Computed values

DFT-r2SCAN run on tetragonal HfNbIr₆ (#123) finished: plasma frequency = 5.40 eV, rms Fermi velocity = 6.05 ×10⁵ m/s, resistivity times mean free path = 11.1 ×10⁻¹⁶ Ω m², lowest plasma frequency = 5.30 eV, highest plasma frequency = 5.45 eV, resistivity times mean free path along best axis = 11.1 ×10⁻¹⁶ Ω m²
DFT-r2SCAN run on tetragonal CsRu₂As₂ (#139) finished: plasma frequency = 3.02 eV, rms Fermi velocity = 3.94 ×10⁵ m/s, resistivity times mean free path = 21.8 ×10⁻¹⁶ Ω m², lowest plasma frequency = 1.35 eV, highest plasma frequency = 3.57 eV, resistivity times mean free path along best axis = 15.9 ×10⁻¹⁶ Ω m²
DFT-r2SCAN run on hexagonal YMgIr (#189) finished: plasma frequency = 3.14 eV, rms Fermi velocity = 4.37 ×10⁵ m/s, resistivity times mean free path = 23.7 ×10⁻¹⁶ Ω m², lowest plasma frequency = 3.11 eV, highest plasma frequency = 3.19 eV, resistivity times mean free path along best axis = 23.3 ×10⁻¹⁶ Ω m²
DFT-r2SCAN run on trigonal Ni₂In₃ (#164) finished: plasma frequency = 5.15 eV, rms Fermi velocity = 7.57 ×10⁵ m/s, resistivity times mean free path = 14.7 ×10⁻¹⁶ Ω m², lowest plasma frequency = 4.28 eV, highest plasma frequency = 5.54 eV, resistivity times mean free path along best axis = 12.9 ×10⁻¹⁶ Ω m²
DFT-r2SCAN run on tetragonal CaPdAlSi₂ (#119) finished: plasma frequency = 4.59 eV, rms Fermi velocity = 8.17 ×10⁵ m/s, resistivity times mean free path = 19.7 ×10⁻¹⁶ Ω m², lowest plasma frequency = 4.01 eV, highest plasma frequency = 4.86 eV, resistivity times mean free path along best axis = 18.3 ×10⁻¹⁶ Ω m²
DFT-r2SCAN run on Mn2NiZn9 (P-1) finished: plasma frequency = 4.19 eV, rms Fermi velocity = 5.55 ×10⁵ m/s, resistivity times mean free path = 16.8 ×10⁻¹⁶ Ω m², lowest plasma frequency = 3.85 eV, highest plasma frequency = 4.54 eV, resistivity times mean free path along best axis = 14.7 ×10⁻¹⁶ Ω m²
r2SCAN+U run on CaFeO3 (Imma) finished: plasma frequency = 2.90 eV, rms Fermi velocity = 5.60 ×10⁵ m/s, resistivity times mean free path = 34.9 ×10⁻¹⁶ Ω m², lowest plasma frequency = 2.74 eV, highest plasma frequency = 3.01 eV, resistivity times mean free path along best axis = 33.0 ×10⁻¹⁶ Ω m²
DFT-r2SCAN run on tetragonal Y₂HfPt₃Si₄ (#115) finished: plasma frequency = 3.34 eV, rms Fermi velocity = 4.79 ×10⁵ m/s, resistivity times mean free path = 24.1 ×10⁻¹⁶ Ω m², lowest plasma frequency = 1.40 eV, highest plasma frequency = 3.97 eV, resistivity times mean free path along best axis = 17.7 ×10⁻¹⁶ Ω m²